Computed values

[r²SCAN] hexagonal GdHg3 intermetallic (P63/mmc, hexagonal): unit cell volume = 190.6 Å³, number of atoms in the cell = 8, volume per atom = 23.82 Å³
[PBEsol] hexagonal vanadium chromium boride (V3CrB8) (P6/mmm, hexagonal): unit cell volume (12 atoms) = 91.32 Å³
[MACE-MPA-0 (machine-learned potential)] AlPd3 (Pm-3m): unit cell volume = 60.18 Å³, number of formula units Z = 1
[MEAM (force field)] hexagonal Mn5Fe intermetallic (P-6m2, hexagonal): unit cell volume = 74.81 Å³, number of formula units Z = 1
[mBEEF] rhombohedral Ga4NAs2P (R3m, rhombohedral): unit cell volume (hexagonal axes, 24 atoms) = 465.6 Å³
[r²SCAN+rVV10] MgGaS2Cl (R3m): unit cell volume (hexagonal axes, Z = 3) = 315.8 Å³, volume per atom = 21.05 Å³
[r²SCAN] rhombohedral nickel oxide (Ni15O16) (R-3m, rhombohedral): unit cell volume (hexagonal axes, Z = 3) = 851.0 Å³, volume per atom = 9.150 Å³
[PBEsol] monoclinic CuInGeSe4 (C2, monoclinic): unit cell volume (Z = 2) = 348.2 Å³
[WC] SrMgAgSn2 (I-4m2): unit cell volume (10 atoms) = 259.6 Å³
[RPBE] Li2PdO2 (Immm): unit cell volume = 111.4 Å³, number of atoms in the cell = 10, volume per atom = 11.14 Å³
[PET-OMat-S (machine-learned potential)] hexagonal Y3PdIn2Al3 intermetallic (P-62m, hexagonal): unit cell volume = 199.4 Å³, number of atoms in the cell = 9, volume per atom = 22.16 Å³
[PBE] trigonal ZrTiMn4 intermetallic (P-3m1, trigonal): unit cell volume = 162.1 Å³, number of formula units Z = 2, volume per atom = 13.51 Å³